DFT results

Formula & Symmetry & Functional & Result \\
\hline
La2ZrS5 & Pnma & DFT-r2SCAN & volume of the unit cell (Z = 4) 710.1 Å³ \\
rocksalt nickelous oxide & - & r2SCAN+U & volume of the unit cell 73.20 Å³; number of atoms in the cell 8 \\
orthorhombic BaCaSnBi & Pmmm & DFT-PBEsol & volume of the unit cell (4 atoms) 129.2 Å³ \\
PtNiCuAl3 & P4mm & DFT-HSE06 & volume of the unit cell 78.80 Å³; number of atoms in the cell 6 \\
orthorhombic Ca$_{2}$Pd$_{6}$BAs & Pmmn & DFT-r2SCAN & volume of the unit cell 351.6 Å³; number of formula units Z 2 \\
cubic AgCuAl & F$\bar{4}$3m & DFT-r2SCAN & volume of the unit cell 201.7 Å³; number of formula units Z 4 \\
Na4SiO4 & P-1 & DFT-r2SCAN & volume of the unit cell (Z = 2) 227.2 Å³; volume per atom 12.62 Å³ \\
hexagonal ZnPbS$_{2}$ & P$\bar{6}$m2 & rev-vdW-DF2 & volume of the unit cell 222.1 Å³; number of atoms in the cell 8 \\